First-principles data

## hexagonal La$_7$Ge$_3$ (P6$_3$mc, #186)
r2SCAN results
mean energy of a set of vacancies: 1.57 eV

## trigonal CsNaThF$_6$ (P-3, #147)
HSE06 results
computed least direct gap: 9.03 eV
computed band gap with spin-orbit coupling: 8.82 eV
computed least direct gap with spin-orbit coupling: 8.88 eV

## trigonal Co$_2$AuCu$_2$In (P3m1, #156), at 4 GPa
r2SCAN-L results
density of states within about 0.2 eV of the Fermi level: 0.729 states/eV per atom
spin polarisation near the Fermi level: -51.74 %
largest spin moment on one atom: 1.233 μB

## LaMo2Si2C (P4/mmm), +2.4% uniaxial strain along [110]
PET-OMAD-S (machine-learned potential) results
lowest optical phonon at the zone centre (negative if imaginary): 103.3 cm⁻¹